Crystal & Space group & Theory & Result \\
\hline
ZrSiC$_{2}$ & P3m1, trigonal & DFT (PBEsol) & conventional cell volume 52.66 Å³; number of atoms in the cell 4 \\
ZnAg$_{2}$GeTe$_{4}$ & I$\bar{4}$, tetragonal & r²SCAN+rVV10 & conventional cell volume 480.5 Å³; number of atoms in the cell 16; volume per atom 30.03 Å³ \\